Calculated properties

1. tetragonal Ca₃Ti₂O₇ (space group No. 139): r2SCAN ⟨V_Bader⟩(Ca) 12.1 Å³, ⟨V_Bader⟩(Ti) 6.4 Å³, ⟨V_Bader⟩(O) 13.5 Å³